{"compound": "Fe2YSi2", "space_group": "I4/mmm, No. 139", "method": "r²SCAN", "remark": "metallic, and in good metals electrons carry most of the heat", "K/μ": 1.79, "longitudinal speed of sound [km s⁻¹]": 6.45, "transverse elastic wave velocity vt [km s⁻¹]": 3.65, "Debye velocity [km s⁻¹]": 4.06, "Debye temperature [K]": 484, "minimum lattice contribution to the thermal conductivity [W m⁻¹ K⁻¹]": 1.2}
{"compound": "PaCr2Na2S6", "space_group": "C2/m, No. 12", "method": "r²SCAN", "average Bader charge of Na [e]": 0.86, "average Bader charge of Cr [e]": 1.36, "average Bader charge of Pa [e]": 2.30, "average Bader charge of S [e]": -1.12}
{"compound": "Nb4ZnC2", "space_group": "Cmcm", "method": "r²SCAN", "reflectance (λ = 450 nm) [%]": 48, "reflectance (λ = 550 nm) [%]": 49, "reflectance (λ = 633 nm) [%]": 53, "reflectance (λ = 650 nm) [%]": 53}
{"compound": "V4ZnGeC2", "space_group": "P-6m2", "method": "GGA-PBEsol", "lowest optical phonon frequency at Γ (imaginary shown as negative) [cm^-1]": 100.8, "phonon resistivity ρph perpendicular to c at T = 300 K [μΩ-cm]": 34.15, "c-axis electron-phonon resistivity at 300 K [μΩ-cm]": 102.1, "EPC constant λ": 0.320, "electronic MFP λe (T = 300 K) [nm]": 4.341}
{"compound": "VBaS3", "space_group": "Pm-3m, No. 221", "method": "LDA", "remark": "doubtful", "largest single-site spin moment (m_max) [μ_B]": 0.305}
{"compound": "SnCuRhMn", "space_group": "F-43m, No. 216", "system": "119Sn Mössbauer spectrum", "method": "r²SCAN", "δIS (Sn, rel. to CaSnO3 or SnO2) [mm/s]": 1.29, "Sn quadrupole splitting [mm/s]": 0.00}
{"compound": "MoCaKF6", "space_group": "P-31c, No. 163", "method": "r2SCAN+U", "E_hull [meV/atom]": 43, "calculated density [g/cc]": 3.03}
{"compound": "hexagonal GaN", "system": "F on the N site next to Mn on the Ga site", "method": "HSE06", "remark": "shallow levels aren't counted", "most positive stable net charge [e]": 2, "minimum stable defect charge q [e]": -1}
{"compound": "alpha-V2O5", "space_group": "Pmmn, No. 59", "system": "300 K", "method": "r2SCAN+rVV10", "wavenumber below which vibrational modes carry 50% of the heat current [cm^-1]": 91, "wavenumber below which vibrational modes carry 90% of the heat current [cm^-1]": 368}
{"compound": "Mg2Nd5", "space_group": "C2/c, No. 15", "method": "r2SCAN+rVV10", "G-modulus [GPa]": 16, "Young's modulus [GPa]": 41}
{"compound": "NpBr4", "space_group": "I41/amd, No. 141", "method": "optB86b-vdW+U+SOC", "largest single-site spin moment (m_max) [μ_B]": 2.255, "highest atom-resolved orbital moment mL in absolute value [μ_B]": 0.118}
{"compound": "AlFeCuO4", "space_group": "C2221, No. 20", "method": "r2SCAN+U", "O 2p orbital occupancy per atom": 5.2, "occupied O 2p band center relative to the valence band maximum [eV]": -3.26}
{"compound": "Ra2YbAg5S6", "space_group": "C2/m", "method": "r²SCAN", "Fermi-level density of states g(EF) in the presence of SOC [per eV per atom]": 0.44}
{"compound": "wurtzite ZnSe", "space_group": "P63mc, No. 186", "system": "-4.5% (10-10) biaxial strain, out-of-plane dimension fixed", "experiment": "unstrained ZnSe (F-43m): refractive index 2.43 (IR window material); unstrained ZnSe (cubic, F-43m): electronic permittivity 5.9", "method": "GGA-PBEsol", "lowest optical phonon frequency at Γ (imaginary shown as negative) [cm^-1]": 37.79, "mean electronic dielectric constant ε∞": 7.116, "direction-averaged n(0)": 2.668}
{"compound": "Au2ZrSc", "space_group": "Pm, No. 6", "method": "r²SCAN", "G-modulus [GPa]": 31.9, "Young's modulus [GPa]": 88.4, "ν": 0.38, "calculated density [g/cc]": 10.9, "B [GPa]": 124, "universal anisotropy index (5G_V/GR + KV/KR − 6)": 13}
{"compound": "Mg17CaBa", "space_group": "R3m, No. 160", "method": "r²SCAN", "median phonon energy weighted by contribution to the resistivity at 77 K [meV]": 15}